DFT results

crystal, space group, system, theory, remark, result
HfPt2Zn, I4/mmm, -, r2SCAN, -, Bader volume averaged over Hf sites 12.0 Å³; Bader volume averaged over Pt sites 19.9 Å³; Bader volume averaged over Zn sites 11.8 Å³
Hg2CdS3, "Cc, monoclinic", -, r2SCAN+rVV10, -, phonon contribution to the Helmholtz free energy (T = 50 K) 26 meV per atom; phonon contribution to the Helmholtz free energy (T = 100 K) 18 meV per atom; phonon contribution to the Helmholtz free energy (T = 200 K) -10 meV per atom; phonon contribution to the Helmholtz free energy (T = 298 K) -49 meV per atom; phonon contribution to the Helmholtz free energy (T = 600 K) -210 meV per atom; phonon contribution to the Helmholtz free energy (T = 1000 K) -484 meV per atom
Na2PbHgCl6, "R3, rhombohedral", uniaxial [1-100] strain of +1.5%, r2SCAN, -, calculated minimum vertical band gap 3.062 eV
Na3ScPu2Te6, C2/m, -, r2SCAN+rVV10, -, maximum sphere-projected spin moment 4.96 μ_B
In7RhAs8S32, I-4, -, r2SCAN+rVV10, the magnetic order is undecided, magnetization M 0.04 Bohr magnetons per atom
Mg5InAl, "P4/mmm, tetragonal", -, r2SCAN, -, ε2^inter(3 eV) 7.1; ε2^inter(5 eV) 1.1
ZrCo4Si2, "P4_2/mnm, tetragonal", -, r2SCAN, "metallic, and in good metals electrons carry most of the heat", bulk modulus divided by modulus of rigidity 2.59; P-wave velocity VP 6.14 km s⁻¹; shear sound velocity 3.10 km s⁻¹; average sound velocity 3.48 km s⁻¹; Debye temperature 444 K; theoretical minimum κL 1.3 W/m·K
Rb2LaPmSe4, "P2/m, monoclinic", -, r2SCAN+rVV10, -, Pm–Se nearest-neighbor distance 2.96 angstrom; La–Se nearest-neighbor distance 3.01 angstrom; Rb–Se nearest-neighbor distance 3.42 angstrom
RbTlAgCl6, "C2, monoclinic", -, r2SCAN+rVV10, -, Bader volume averaged over Rb sites 28.9 Å³; Bader volume averaged over Tl sites 18.0 Å³; Bader volume averaged over Ag sites 17.0 Å³; Bader volume averaged over Cl sites 33.1 Å³
MgCuIn, "F-43m, cubic", -, LDA, without LO-TO splitting, maximum zone-center phonon frequency (no LO-TO splitting) 234 cm-1
Zn5Ga, "Amm2, orthorhombic", -, r2SCAN, -, ρλ along the worst axis 12.5 ×10⁻¹⁶ Ω m²
Na2ZnU2(C2O4)6·4H2O, "P-1, triclinic", -, r2SCAN+U shifted to the HSE06 gap, -, refractive index at 589 nm for light polarized at 21° to b 1.66; 589 nm refractive index along an indicatrix axis inclined at 40° to a 1.68; refractive index n for 589 nm light polarised at 26° to the c axis 1.74